First-principles data

## BaPt2Zn2 in I4/mmm
HISS results
volume: 21 Å3/atom

## InGa6N4As3 in R3m
HSE results
volume: 17 Å3/atom